DFT results

Calculations on Al2SeSTe (Cc, #9) with r2SCAN meta-GGA yield a volume of the conventional unit cell (Z = 4) of 544.8 Å³.

With PBE+D3(BJ), we obtain for VSn<sub>4</sub>S<sub>9</sub>Se (P3m1) a unit cell volume of 325.2 Å³ and a number of formula units Z of 1.

With DFT (PBEsol), we obtain for BAl<sub>3</sub>N<sub>4</sub> (P-43m) a unit cell volume of 74.27 Å³ and a number of formula units Z of 1.

Calculations on BaSr2Zr2O7 (I4/mmm) with r2SCAN meta-GGA yield a cell volume of 366.2 Å³ and a number of atoms in the cell of 24.

With SCAN, we obtain for TiTe2 (Fd-3m) a cell volume (48 atoms) of 1348 Å³.

With HSE06 hybrid DFT, we obtain for ZrTaW4 (P63mc) a volume of the conventional unit cell of 214.2 Å³ and a number of formula units Z of 2.

Calculations on Ba<sub>2</sub>CoSbO<sub>6</sub> (P-6m2) with r²SCAN+U yield a unit cell volume of 274.4 Å³ and a number of atoms in the cell of 20.

With SevenNet-0 (machine-learned potential), we obtain for magnesium lanthanum aluminum oxide (MgLaAlO<sub>4</sub>) (I4mm) a unit cell volume (Z = 2) of 175.3 Å³.

Calculations on Co<sub>2</sub>MnPd intermetallic (P4/nmm) with DFT (PBEsol) yield a volume of the conventional unit cell (8 atoms) of 94.36 Å³.

Calculations on Ca<sub>2</sub>Zn<sub>2</sub>In intermetallic (Immm) with HSEsol yield a unit-cell volume of 240.4 Å³, a number of formula units Z of 2 and a volume per atom of 24.04 Å³.

With HSE06 hybrid DFT, we obtain for C16 Al<sub>2</sub>Cu a unit-cell volume (Z = 4) of 177.1 Å³ and a volume per atom of 14.76 Å³.

Calculations on molybdenum oxide (MoO<sub>3</sub>) (P4/nmm) with r2SCAN meta-GGA yield a unit cell volume of 113.3 Å³, a number of formula units Z of 2 and a volume per atom of 14.17 Å³.

With r²SCAN+rVV10, we obtain for platinum rhodium selenide (PtRh<sub>2</sub>Se<sub>5</sub>) (C2/m) a unit cell volume of 616.0 Å³ and a number of atoms in the cell of 32.

With SevenNet-0 (machine-learned potential), we obtain for silver bismuth oxide (AgBiO<sub>3</sub>) (C2/m) a conventional cell volume of 329.6 Å³ and a number of atoms in the cell of 20.

With DFT (PBE), we obtain for Tl4V2O7 (P-3m1) a unit-cell volume of 253.0 Å³ and a number of atoms in the cell of 13.

Calculations on magnesium cadmium zinc sulfide (Mg<sub>2</sub>CdZnS<sub>4</sub>) (C2/m) with MACE-MPA-0+D3(BJ) (machine-learned potential) yield a unit-cell volume of 279.3 Å³ and a number of formula units Z of 2.

Calculations on Sn4Ge4Cl3F13 (P1) with r²SCAN+rVV10 yield a conventional cell volume (Z = 1) of 439.2 Å³ and a volume per atom of 18.30 Å³.

Calculations on Cd<sub>2</sub>SnSSe<sub>2</sub> (P3m1) with HSE03 yield a unit cell volume (Z = 1) of 182.8 Å³ and a volume per atom of 30.47 Å³.

Calculations on CuAl<sub>2</sub>O<sub>4</sub> spinel with LAK yield a unit cell volume of 537.0 Å³, a number of atoms in the cell of 56 and a volume per atom of 9.590 Å³.

Calculations on NaMgBO<sub>3</sub> (C2/c) with DFT (PBE) yield a conventional cell volume (Z = 4) of 247.2 Å³ and a volume per atom of 10.30 Å³.

With r²SCAN+U, we obtain for sodium zinc oxide (Na<sub>4</sub>ZnO<sub>3</sub>) (Cc) a unit cell volume of 469.4 Å³ and a number of formula units Z of 4.

With LAK, we obtain for TiZr2Cu (P4mm) a unit cell volume of 78.84 Å³, a number of atoms in the cell of 4 and a volume per atom of 19.71 Å³.

With DFT-LDA, we obtain for BaPbSO<sub>6</sub> (F-43m) a cell volume (Z = 4) of 535.2 Å³.

With AM05, we obtain for Ag<sub>3</sub>Al<sub>5</sub> intermetallic (Amm2) a volume of the conventional unit cell of 259.2 Å³ and a number of atoms in the cell of 16.